| compound | symmetry | functional | result |
|---|---|---|---|
| Li6Mn5O12 (lithium manganese oxide) | #162 | r2SCAN+U | mass density 3.86 g/cm3; decomposition energy ΔE_d (compound minus competing phases) 97 meV atom⁻¹ |
| intermetallic Rb2In3 | #139 | r2SCAN+rVV10 | mass density 4.62 g/cm3; decomposition energy ΔE_d (compound minus competing phases) -18 meV atom⁻¹; cohesion energy 2.18 eV/atom |